DFT results

Calculations on AlSeBr7 (Pc, monoclinic) with r2SCAN+rVV10 yield a Pugh ratio (K/G) of 2.54, a longitudinal sound velocity of 2.19 km s⁻¹, a transverse acoustic velocity of 1.11 km s⁻¹, a Debye sound velocity vD of 1.25 km s⁻¹, a T_Debye of 115 K and a theoretical minimum κL of 0.24 W m-1 K-1.
Calculations on the (011) surface of Sc2FeRu2Rh3B2 (Pbam) with r²SCAN yield an E_vac − EF of 3.81 eV.
With r2SCAN+U, we obtain for CaMn2O4 (Fddd, orthorhombic) a shortest Mn–O bond length of 1.92 Å and a shortest Ca–O bond length of 2.26 Å.
With HSEsol, we obtain for the (100) face of ZrNbSb (Pnma, orthorhombic) (t_film = 11.0 Å) a density of states within about 0.2 eV of the Fermi energy of 0.508 states/eV per atom.
Calculations on C8H12ClN3O (P-1, triclinic) with r2SCAN+rVV10 yield a shortest H–N bond length of 1.01 Å, a shortest C–H bond length of 1.08 Å, a shortest C–N bond length of 1.33 Å, a shortest C–O bond length of 1.36 Å, a shortest C–C distance of 1.38 Å and a shortest H–Cl bond length of 2.15 Å.
Calculations on VB(010) (Cmcm) deposited on AuSn(10-11) (P63/mmc), fit 3 with r2SCAN+rVV10 yield a work of separation per unit area of 3.50 J/m2, a d_min (film–substrate) of 2.61 Å and a contact potential difference Φ(VB) − Φ(AuSn) of -0.277 eV.
Calculations on C14H8Cu2N6O (C2/c) with r2SCAN+rVV10 with HSE06 band edges (remark: only lower bounds) yield an EC − EF at the n-type dopability limit of 1.46 eV.
With r2SCAN+U, we obtain for CsNa2CrO4 (I-42m) an energy offset ΔE to the next same-spin valence band of 2.14 eV.
With r²SCAN, we obtain for NiPd2Cu3 (P-1) a theoretical electronic band gap of 0.00 eV.
With r2SCAN+rVV10, we obtain for rock-salt ScBi a cell volume per atom of 26.8 Å³/atom.
Calculations on Ca3Te2Se (Immm, orthorhombic) with r2SCAN + SOC yield an intrinsic carrier concentration at 900 K of 1.2e+15 cm⁻³.
Calculations on MgMn5Se6 (C2/m, monoclinic) with HSE06 yield a theoretical electronic band gap of 2.22 eV.
Calculations on CaMoRuP2 (I-4m2) with r²SCAN yield a calcium 3d density of states at the Fermi energy per eV per calcium atom of 0.23, a molybdenum 4d density of states at the Fermi energy per eV per molybdenum atom of 1.06, a ruthenium 4d density of states at the Fermi energy per eV per ruthenium atom of 0.77 and a phosphorus 3p density of states at the Fermi energy per eV per phosphorus atom of 0.12.
Calculations on Sc2CoAg (P4/mmm, tetragonal) with r²SCAN yield a Sc 3d orbital occupancy per atom of 1.9, a normalized first moment of the occupied Sc 3d projected density of states about EF of -1.79 eV, a Co 3d orbital occupancy per atom of 7.8, a normalized first moment of the occupied Co 3d projected density of states about EF of -2.10 eV, an Ag 4d orbital occupancy per atom of 9.8 and a normalized first moment of the occupied Ag 4d projected density of states about EF of -5.33 eV.
With revTPSS, we obtain for Ba2SrAs2 (P-3m1, trigonal) (remark: doubtful: it includes the strain energy of another functional's geometry) a formation energy from the elements of -1.14 eV per atom.
With r²SCAN, we obtain for PdTeS (C2/m, monoclinic) a density of electronic states at εF of 0.32 per eV per atom.